DFT results

r2SCAN+rVV10 run on BiOF (Pnma) finished: effective mass of holes in the b direction = 2.8 m_e, hole effective mass along c = 3.3 m_e, mh* (∥ a) = 3.6 m_e
r2SCAN+DMFT at 600 K, paramagnetic run on orthorhombic cobalt chromate (CoCrO4) (Cmcm), double counting: following, bands: r2scan, kelvin: 600 finished: DMFT gap in the paramagnetic phase = 1.77 eV, largest persistent on-site moment along one axis in the paramagnetic DMFT solution = 2.78 Bohr magnetons, largest DMFT instantaneous local moment m_inst along the spin quantisation axis = 2.83 Bohr magnetons
HSE06 + spin-orbit coupling run on tetragonal Hg4MgTe5 (I-4m2), n-type carriers finished: maximum S²σ/τ at 900 K for abs(S) ≥ 100 μV/K = 3.6 ×10¹⁰ W/(m K² s)
BEEF-vdW run on Y2Cu2GeSn (P3m1), (11-20) surface, 4.4 Å film (remark: doubtful: the gap is so narrow that the bands may be crossed or inverted) finished: computed band gap = 0.09 eV
r2SCAN+U run on rhombohedral GeMnNi2O6 (R3) finished: heat of formation = -1.59 eV/atom
AFQMC run on MgAl2GeN4 (I-42m) finished: atomisation energy per atom = 5.163 eV/atom
PET-OMat-S (machine-learned potential) run on monoclinic CuNiSn2 (P2_1/m) (remark: without LO-TO splitting) finished: highest optical phonon frequency at Γ = 209 cm⁻¹
r2SCAN + spin-orbit coupling run on Zr2FeGa3 (P63/mmc) finished: magnetocrystalline anisotropy constant = -1.03 MJ/m³, magnetic anisotropy ΔE = -0.64 meV per magnetic atom
r2SCAN+rVV10 run on orthorhombic AgCl4Cs2Rb (Cmcm) finished: mean net atomic charge of Cs from Bader analysis = 0.84 e, mean net atomic charge of Rb from Bader analysis = 0.88 e, mean net atomic charge of Ag from Bader analysis = 0.53 e, mean net atomic charge of Cl from Bader analysis = -0.77 e
r2SCAN meta-GGA run on tetragonal N5NbSc4 (I4/m) finished: smallest principal value of the plasma frequency tensor = 4.17 eV, largest principal plasma frequency = 5.79 eV, plasma frequency ωp along a = 4.17 eV, plasma frequency ωp along b = 4.17 eV, ωp (E ∥ c) = 5.79 eV, root mean square Fermi velocity = 6.23 10⁵ m/s
r2SCAN meta-GGA run on monoclinic FeN4Sr3Y (P2_1/m) finished: maximum atomic magnetic moment μ_max = 2.18 Bohr magnetons, magnetization = 0.00 T, energy gain of the FM state over the most stable alternative spin configuration = -15 meV per magnetic atom
r2SCAN+rVV10 run on SrO(100) [Fm-3m]/LiCl(100) [Fm-3m] stack, lattice match 2 finished: interfacial work of separation = 0.376 J/m^2, d_min (film–substrate) = 1.88 Å, interfacial dipole shift = -0.488 eV
r2SCAN+rVV10 run on orthorhombic Cd2MgSe3 (Imm2) finished: electron effective mass along a = 0.15 m_e, electron effective mass along b = 0.16 m_e, electron effective mass along c = 0.16 m_e
r2SCAN meta-GGA run on tetragonal PdPt (I4_1/amd) finished: cell volume per atom = 15.1 Å³ per atom
HSE06 hybrid DFT run on monoclinic Al16As15S48Sb (Cm) finished: computed band gap = 1.87 eV
r2SCAN+rVV10 run on monoclinic As2BaInRb (C2/m) finished: absolute value of eQV_zz/h at the barium nucleus = 77.3 MHz, highest Ba NQR frequency = 38.9 MHz, EFG Vzz (In) = -5.67 ×10²¹ V/m², asymmetry parameter η of the In EFG tensor = 0.16, absolute value of eQV_zz/h at the indium nucleus = 106 MHz, highest In NQR frequency = 17.6 MHz